r2SCAN gives ZrNbW2N4 [Pmm2] a λ of 0.342 and an average distance an electron travels between collisions at room temperature of 6.496 nm.
r2SCAN predicts that Hf1 Ir2 Zn1 [Fm-3m] has a λ of 0.043 and an average distance an electron travels between collisions at room temperature of 75.51 nm.
r2SCAN gives HfRhPtPd [Pmmm] a λ of 0.310 and an average distance an electron travels between collisions at room temperature of 7.712 nm.
r2SCAN gives In2 N1 Ni6 [Fm-3m] a λ of 0.165 and an average distance an electron travels between collisions at room temperature of 11.17 nm.
r2SCAN gives Au2Zn [Cmc21] a λ of 0.451 and an average distance an electron travels between collisions at room temperature of 11.75 nm.